First-principles data

Compound, Symmetry, System, Theory, Remark, Result
Ba2CdAs2, Cmc2_1, n-type conduction, r2SCAN + spin-orbit coupling, "The undoped crystal's own electrons and holes change the coefficient by 10 μV/K or more up to 10¹⁸ per cm³ at 900 K, and the second set's often at heavier doping and lower temperature too. Those values hang on the gap, and on giving electrons and holes the same relaxation time. r2SCAN usually makes a gap too narrow. HSE06 gives these bands a gap of 1.03 eV", 600 K Seebeck coefficient when doped to 1e+18 carriers per cubic centimeter -377 μV K⁻¹; 600 K Seebeck coefficient when doped to 1e+19 carriers per cubic centimeter -193 μV K⁻¹; 600 K Seebeck coefficient when doped to 1e+20 carriers per cubic centimeter -83 μV K⁻¹
CaBi6V4O20, P-1, n-type conduction, HSE06 + spin-orbit coupling, "The electrons are so heavy that they may hop rather than move in bands, which the calculation assumes", 600 K Seebeck coefficient when doped to 1e+18 carriers per cubic centimeter -737 μV K⁻¹; 600 K Seebeck coefficient when doped to 1e+19 carriers per cubic centimeter -539 μV K⁻¹; 600 K Seebeck coefficient when doped to 1e+20 carriers per cubic centimeter -340 μV K⁻¹; 600 K Seebeck coefficient when doped to 1e+21 carriers per cubic centimeter -138 μV K⁻¹